Calculated properties

Within DFT (PBEsol), In2Ga3AlAs6 [#156] is found to have a unit cell volume of 294.3 Å³ and a number of formula units Z of 1.